DFT results

Task: estimate the RPBE result for NiAu (space group R-3m).
Answer: total magnetic moment 0.44 μB/formula unit

Q: What does DFT-r2SCAN give for Ta4MoFe (space group #123)?
A: The magnetic moment per formula unit is 0.00 μB.

Q: What does r²SCAN+rVV10 give for Ba2Mn2SnAs4 (space group #115)?
A: The total magnetic moment is 0.00 μB per formula unit.

Q: What does r²SCAN+rVV10 give for KLiPbCl6 (space group P-31c)?
A: The net moment is 0.00 μB/formula unit.

Task: estimate the DFT-r2SCAN result for BaMn4GeAs2 (space group #123).
Answer: magnetic moment 0.00 μB/formula unit

Q: What does DFT-r2SCAN give for VSeS (space group #74)?
A: The net magnetic moment is 1.03 μB per formula unit.

Q: What does DFT-r2SCAN give for NpPd3 (space group #221)?
A: The total magnetization is 0.00 μB per formula unit.

Q: What does r²SCAN+rVV10 give for vanadyl dibromide (VOBr2) (space group #5)?
A: The total magnetization is 0.00 μB per formula unit.